First-principles data

When the Ta-Rh-Ga compound TaRh5Ga4 (space group P4/mmm, No. 123) is calculated with GGA-PBEsol, the unit cell volume (10 atoms) is 137.8 Å³. We ran vdW-DF2 on Sr4CdHgAs4 (space group Cm) and found that its unit cell volume is 635.0 Å³ and its number of atoms in the cell is 20.